DFT results

According to r2SCAN+U, Sr$_{2}$V$_{3}$O$_{8}$(OH) (No. 11) has a bulk over shear modulus of 2.22, a longitudinal sound speed of 5.91 km/s, a transverse sound speed of 3.14 km/s, a mean sound speed of 3.50 km/s, a Debye temperature of 448 K and a minimum lattice thermal conductivity of 1.2 W/(m K).

At the r2SCAN+rVV10 level, Fm$\bar{3}$m Th (111) covered by Fd$\bar{3}$m LaRu$_{2}$ (111) shows a work of separation of 3.15 J/m², a shortest distance across of 2.41 Å and a contact potential of -0.77 eV.

According to DFT-r2SCAN, Ba$_{2}$LaOsO$_{6}$ (No. 12) has a volume of 15.8 Å³ per atom.

At the r2SCAN+rVV10 level, SrIn$_{2}$S$_{4}$ (No. 66) (calculated at 600 K) shows a frequency below which heat is carried in 100 nm grains (50%) of 43 cm-1 and a frequency below which heat is carried in 100 nm grains (90%) of 139 cm-1.

At the r2SCAN+rVV10 level, CsK$_{2}$Cu$_{3}$P$_{2}$ (No. 166) shows a computed least direct gap of 1.24 eV.

According to DFT-r2SCAN, Sc in dilute solid solution in Ca$_{2}$RuO$_{4}$ (No. 14) (remark: it replaces Ru; with a chemical potential of -0.4 eV for the replaced atom) has a heat of solution from its element of -7.02 eV.

According to DFT-PBEsol, NbCuNi$_{6}$ (No. 65) has a lowest optical phonon at the zone centre (negative if imaginary) of 93.85 cm⁻¹.

At the r2SCANh level, Li2 Mo1 O6 Ti1 (R3, No. 146) shows a computed band gap of 4.44 eV.

According to DFT-r2SCAN, Y3GaO (Cmcm) has a mean Bader charge (Y) of 1.27 e, a mean Bader charge (Ga) of -2.25 e and a mean Bader charge (O) of -1.57 e.

At the r2SCAN with HSE06 band edges level, interstitial Ba in BaSi4O9 (P-6c2) (remark: further charges may be stable) shows a transition level above valence band (+2/+1) of 5.45 eV and a transition level below conduction band (+2/+1) of 0.74 eV.

At the r2SCAN with HSE06 band edges level, Pm on Y's site in Y2(CO3)3 (I213) (in the growth that favours it most) shows a formation energy with Fermi level in mid gap of 0.02 eV.

At the DFT-r2SCAN level, La$_{3}$FeGe (No. 99) (at the lattice parameters of La$_{3}$FeSn) shows a density of states within about 0.2 eV of the Fermi level of 0.501 states/eV per atom.

At the DFT-r2SCAN level, Ca$_{3}$Al$_{3}$SbSi$_{2}$O$_{14}$ (No. 150) shows an electron Frohlich coupling of 3.36, an electron polaron binding of 183 meV, an electron polaron mass of 1.1 m_e, a hole Frohlich coupling of 10.7 and a mean longitudinal polar phonon of 52 meV.

According to r2SCAN+rVV10, K$_{2}$LaPmTe$_{4}$ (No. 10) has a hole mass (along a) of 0.49 m_e, a hole mass (along b) of 0.49 m_e and a hole mass (normal to the ab plane) of 2.2 m_e.

At the DFT-r2SCAN level, IrPt$_{5}$ (No. 65) shows a mean Bader charge (Ir) of 0.17 e and a mean Bader charge (Pt) of -0.03 e.

According to DFT-HSE06, Cs$_{4}$Ca$_{2}$Te$_{3}$S (No. 8) has a computed band gap of 3.00 eV.

At the GFN1-xTB (tight binding) level, TiZr2S2Se4 (C2/m) (+2.25% biaxial strain in the (010) plane, other dimensions held) (remark: doubtful: it relaxed to a cell whose proportions differ from the given one's by over 8%) shows a lowest optical phonon at the zone centre (negative if imaginary) of 44.21 cm⁻¹.

According to DFT-r2SCAN, huntite-type NdGa$_{3}$(BO$_{3}$)$_{4}$ (remark: signs depend on the cell's orientation) has a second-harmonic coefficient (d11) of 2.22 pm/V.

According to optB88-vdW, a neutral vacant Rh site in ZrRhNiIn (No. 216) (32 atoms/cell) has a density of states within about 0.4 eV of the Fermi level of 0.766 states/eV per atom.

According to DFT-HSE06, irarsite (IrAsS) (No. 198) has a density of 10.28 g/cm³, a mean distance to the nearest neighbour of 2.328 Å, a lattice constant a of 5.783 Å and a mean distance from As to its 4 nearest neighbours of 2.399 Å. In the lab, IrAsS (pyrite type, Pa-3) shows a density of 10.23 g/cm³ (298 K, X-ray density).

At the DFT-PBEsol level, the (107) surface of Ta$_{2}$Nb$_{2}$Re$_{3}$ (No. 139) shows a surface energy of 3.17 J/m².

According to r2SCAN+rVV10, I4/mcm CsN$_{3}$ (112) covered by F$\bar{4}$3m CdS (100) has a work of separation of 0.49 J/m², a shortest distance across of 2.40 Å and an interface dipole of 1.92 eV.

At the DFT-r2SCAN level, the (001) surface of SrHfPt (No. 129) (terminated by Sr over Pt) shows an outer atoms move out from slab middle (Sr) of 0.00 Å.

At the r2SCAN+rVV10 shifted to the HSE06 gap level, CsTl2ScCl6 (R-3) shows an onset of direct absorption at 1 per μm of 4.97 eV, a computed onset above band gap of 0.02 eV, an onset of direct absorption at 10 per μm of 5.09 eV, a direct absorption at 589 nm of 0.00 per μm and an efficiency of an ideal solar cell 0.5 μm thick by direct absorption of 0.0 %.

At the DFT-r2SCAN level, GaNb(PO$_{4}$)$_{2}$(SO$_{4}$) (No. 9) shows a mean electron mass of 4.50 electron masses.

At the r2SCAN+rVV10 level, AsP (No. 12) shows a nearest neighbours (P–P) of 2.28 Å and a nearest neighbours (As–P) of 2.37 Å.

At the r2SCAN+rVV10 level, C10H6N2O2 (P-1) shows a mean electron mass of 2.40 electron masses.

At the DFT-r2SCAN level, MgCdZn$_{2}$S$_{4}$ (No. 82) shows a volume of 21.7 Å³ per atom.

At the PET-MAD-S 1.6 (machine-learned potential) level, Ag$_{2}$MgGeTe$_{4}$ (No. 82) shows a lowest optical phonon at the zone centre (negative if imaginary) of 28.29 cm⁻¹.

According to DFT-r2SCAN, CeZnGa (P63/mmc) has a unscreened plasma energy of free electrons of 1.39 eV, a lowest plasmon of 12.92 eV, a plasmonic quality −ε1/ε2 at 633 nm of 0.06, a sunlight absorbed by an opaque piece of 46 %, a daylight through a 10 nm film of 29 % and a mean interband ε2 from 800 to 2500 nm of 42.

According to DFT-r2SCAN, kesterite Cu2ZnGeS4 has an electron Frohlich coupling of 0.209, an electron polaron binding of 8.2 meV, an electron polaron mass of 0.20 m_e, a hole Frohlich coupling of 0.417, a hole polaron binding of 17 meV and a mean longitudinal polar phonon of 39 meV.

According to DFT-r2SCAN, Ba$_{3}$MgSn$_{2}$O$_{9}$ (No. 164) has a states at the Fermi level of 0.47 per eV per atom.